Simulation summary

DFT-r2SCAN predicts that a neutral vacancy on the Se sublattice in Ag2BeSiSe4 (space group I-4) (in the selenium-rich limit) has a formation energy of 2.26 eV.
DFT-PBEsol predicts that a neutral Al interstitial in Al8As7Sb (space group Cm) (48-atom cell, from the pure elements) (remark: doubtful) has a formation energy of 2.60 eV.
DFT-HSE06 gives a neutral Cu interstitial in MgZrSi2O7 (space group C2) (33-site supercell, all Δμ = 0 relative to the elemental phases) (remark: doubtful: it includes the strain energy of another functional's geometry) a formation energy of 4.17 eV.
DFT-r2SCAN predicts that a neutral vacancy on the Zr sublattice in ZrNiCu (space group Cmcm) (in the zirconium-rich limit) (remark: ends as Cu on Zr's site beside a vacancy of Cu) has a formation energy of 3.71 eV.
SevenNet-0 (machine-learned potential) gives a neutral Li interstitial in Rb2NaInF6 (space group Fm-3m) (30-site supercell, all Δμ = 0 relative to the elemental phases) (remark: doubtful) a formation energy of -1.22 eV.
SCAN predicts that a neutral vacancy on the Mg sublattice (site 1 of 3) in Mg3Cd3S5Se (space group Pm) (24-site supercell, all Δμ = 0 relative to the elemental phases) (remark: doubtful: it includes the strain energy of another functional's geometry) has a formation energy of 5.97 eV.
DFT-PBEsol gives a neutral vacancy on the Br sublattice (4-fold site) in Na2SnBr4 (space group Cmmm) (28-site supercell, all Δμ = 0 relative to the elemental phases) a formation energy of 2.85 eV.
DFT-r2SCAN gives a neutral vacancy on the N sublattice in wurtzite-derived Mg2PN3 (4a position, fractional coordinates 0, 0.39, 0.12, nitrogen-rich environment) a formation energy of 4.44 eV.
r²SCAN+rVV10 gives a neutral vacancy on the Sr sublattice in Sr3Sn5S12 (space group Ia-3d) (in the strontium-rich limit) a formation energy of 5.89 eV.
DFT-r2SCAN predicts that a neutral vacancy on the Cd sublattice in ordered Cd0.25Zn0.75S (space group P-43m) (in the cadmium-rich limit) has a formation energy of 4.15 eV.
DFT-r2SCAN predicts that a neutral vacancy on the S sublattice in Ta2S3 (space group P6322) (in the sulfur-rich limit) has a formation energy of 4.20 eV.
r²SCAN+rVV10 gives a neutral S vacancy in Hg3BeS4 (space group I-42m) (S-rich) a formation energy of 1.39 eV.
SevenNet-l3i5 (machine-learned potential) predicts that a neutral As-on-B antisite in Al2BAs3 (space group I-4m2) (30-atom cell, from the pure elements) has a formation energy of -0.46 eV.
DFT-r2SCAN predicts that neutral Te on the Se site in Al2TeSe4 (space group I4/m) (28-site supercell, all Δμ = 0 relative to the elemental phases) has a formation energy of 0.68 eV.
DFT-r2SCAN predicts that a neutral vacancy on the Cu sublattice in Cu2SnSe2S (space group Cmc21) (in the copper-rich limit) has a formation energy of 0.44 eV.
PET-OMat-S (machine-learned potential) predicts that a neutral vacancy on the P sublattice (next to 2 Al, 1 Ga and 1 In) in InGaAl2P4 (space group P2221) (32-site supercell, all Δμ = 0 relative to the elemental phases) has a formation energy of 2.94 eV.